Q: What does PBEsol+DMFT give for ErCoAg in Imma, No. 74?
A: The electronic heat capacity coefficient γ is 14.946 mJ/(mol K²).

Q: What does r2SCAN+rVV10 give for CsSeCN in Pnma, No. 62?
A: The vibrational entropy (50 K) is 35.6 J/(mol K), the vibrational entropy (100 K) is 72.8 J/(mol K), the vibrational entropy (200 K) is 119.2 J/(mol K), the vibrational entropy (298 K) is 150.4 J/(mol K), the vibrational entropy (600 K) is 210.4 J/(mol K) and the vibrational entropy (1000 K) is 257.6 J/(mol K).

Q: What does r2SCAN+rVV10 give for Si23.9B6.8Al2.9Ca2.1O64.3 glass (remark: a learned potential made the glass)?
A: The vibrational entropy at 300 K is 1.72 k_B per atom and the zero-point energy is 106 meV/atom.

Q: What does r2SCAN+rVV10 give for Ce4SbTe3 in I4/mmm, No. 139?
A: The energy above hull is 0.0 meV/atom, the cohesive energy is 5.09 eV/atom, the states at Fermi level is 0.90 per eV per atom, the unenhanced Sommerfeld coefficient is 17.04 mJ/(mol K²) and the density is 6.68 g/cm³.

Task: estimate the DFT-r2SCAN result for V4Rh5Pt4 in I4/m, No. 87.
Answer: energy above hull 41 meV/atom, cohesive energy 5.76 eV/atom, states at Fermi level 0.81 per eV per atom, unenhanced Sommerfeld coefficient 24.8 mJ/(mol K²), density 13.68 g/cm³ and formation energy with spin-orbit coupling -0.479 eV/atom

Q: What does DFT-PBEsol give for Ti3Al in I4/mmm?
A: The lowest optical phonon at the zone centre (negative if imaginary) is 189.6 cm⁻¹, the mean linear thermal expansion coefficient at 300 K is 8.411 10⁻⁶/K, the mean Grüneisen parameter at 300 K is 1.250, the heat capacity at constant pressure at 300 K is 94.44 J/(mol K) and the entropy at 298.15 K is 107.20 J/(mol K).
As measured, Ti3Al (D0_19, P63/mmc) has a linear thermal expansion coefficient of 12 10⁻⁶/K.

Q: What does PBEsol+DMFT give for Ta6Mo in I4/mmm?
A: The electronic heat capacity coefficient γ is 21.280 mJ/(mol K²).

Task: estimate the PET-OMAD-S (machine-learned potential) result for Hf2ZrRh in P4/mmm, No. 123.
Answer: lowest optical phonon at the zone centre (negative if imaginary) 84.13 cm⁻¹, mean linear thermal expansion coefficient at 300 K 11.22 10⁻⁶/K, mean Grüneisen parameter at 300 K 1.886, heat capacity at constant pressure at 300 K 99.16 J/(mol K) and entropy at 298.15 K 168.60 J/(mol K)

Task: estimate the PBEsol+DMFT result for YNi2 in Fd-3m.
Answer: electronic heat capacity coefficient γ 3.087 mJ/(mol K²)

Task: estimate the DFT-r2SCAN result for Mg6Zn2Sn in Immm, No. 71.
Answer: energy above hull 73 meV/atom, cohesive energy 1.90 eV/atom, states at Fermi level 0.36 per eV per atom, unenhanced Sommerfeld coefficient 7.65 mJ/(mol K²), density 3.48 g/cm³ and formation energy with spin-orbit coupling -0.069 eV/atom

Task: estimate the DFT-r2SCAN result for LaIr2Al2 in I4/mmm, No. 139.
Answer: energy above hull 59 meV/atom, cohesive energy 5.98 eV/atom, states at Fermi level 0.47 per eV per atom, unenhanced Sommerfeld coefficient 5.60 mJ/(mol K²), density 10.05 g/cm³ and formation energy with spin-orbit coupling -0.890 eV/atom

Task: estimate the DFT-r2SCAN result for Y2Ag2SeS3 in Cm, No. 8.
Answer: isochoric heat capacity (50 K) 71.2 J/(mol K), isochoric heat capacity (100 K) 132.8 J/(mol K), isochoric heat capacity (200 K) 176.8 J/(mol K), isochoric heat capacity (298 K) 188.8 J/(mol K), isochoric heat capacity (600 K) 196.8 J/(mol K) and isochoric heat capacity (1000 K) 198.4 J/(mol K)

Task: estimate the PBEsol+DMFT result for ZrTiCo2 in Fm-3m, No. 225.
Answer: electronic heat capacity coefficient γ 20.564 mJ/(mol K²)

Q: What does DFT-r2SCAN give for Ca2AuSn in Amm2, No. 38?
A: The energy above hull is 59 meV/atom, the cohesive energy is 3.46 eV/atom, the states at Fermi level is 0.35 per eV per atom, the unenhanced Sommerfeld coefficient is 3.28 mJ/(mol K²), the density is 6.07 g/cm³ and the formation energy with spin-orbit coupling is -0.751 eV/atom.

Task: estimate the DFT-r2SCAN result for BaIrGe2 in Cmcm, No. 63.
Answer: energy above hull 62 meV/atom, cohesive energy 4.84 eV/atom, states at Fermi level 0.39 per eV per atom, unenhanced Sommerfeld coefficient 3.68 mJ/(mol K²), density 8.60 g/cm³ and formation energy with spin-orbit coupling -0.606 eV/atom

Task: estimate the PBEsol+DMFT result for A15 Cr3Pt.
Answer: electronic heat capacity coefficient γ 24.192 mJ/(mol K²)